First-principles data

Ca₂Ge₃Ir₄Zn (P-4m2, no. 115)
functional: r2SCAN meta-GGA
shear modulus: 47.2 GPa
Young's modulus: 128 GPa
Poisson ratio: 0.36
density: 10.5 g/cm³
hydrostatic bulk modulus: 147 GPa
universal anisotropy index: 0.20

CoF₃ (cobalt trifluoride) (C2/c, no. 15)
functional: r2SCAN+U
shear modulus: 34 GPa
Young's modulus: 78 GPa

BaCrF₅ (P2₁2₁2₁, no. 19)
functional: r2SCAN+U
shear modulus: 26.1 GPa
Young's modulus: 66.6 GPa
Poisson ratio: 0.28
density: 4.83 g/cm³
hydrostatic bulk modulus: 46.9 GPa
universal anisotropy index: 0.86

Zn₂As₂O₇ (zinc pyroarsenate) (C2/c, no. 15)
functional: r2SCAN meta-GGA
shear modulus: 40.8 GPa
Young's modulus: 106 GPa
Poisson ratio: 0.30
density: 4.84 g/cm³
hydrostatic bulk modulus: 80.9 GPa
universal anisotropy index: 0.64

Cr₅Ga₆Pd (Immm, no. 71)
functional: r2SCAN meta-GGA
shear modulus: 36 GPa
Young's modulus: 96 GPa

zinc aluminate spinel
functional: r2SCAN meta-GGA
shear modulus: 110 GPa
Young's modulus: 281 GPa
expt.: shear modulus = 95.1 GPa (gahnite, Voigt-Reuss-Hill average, Brillouin scattering), Young's modulus = 230 GPa (ceramic)

AuNbS₂ (P-6m2, no. 187)
functional: r2SCAN meta-GGA
shear modulus: 48.7 GPa
Young's modulus: 128 GPa
Poisson ratio: 0.31
density: 7.82 g/cm³
hydrostatic bulk modulus: 103 GPa
universal anisotropy index: 2.2

CuIn₅Y₃ (P-62m, no. 189)
functional: r2SCAN meta-GGA
shear modulus: 34.8 GPa
Young's modulus: 89.5 GPa
Poisson ratio: 0.29
density: 6.97 g/cm³
hydrostatic bulk modulus: 69.6 GPa
universal anisotropy index: 0.88